Compound	Space group	Functional	Volume scaling exponent of the magnetic moment	Hydrostatic bulk modulus [GPa]
Ag₂CoF₆	No. 136	r2SCAN+U	0.11	85.8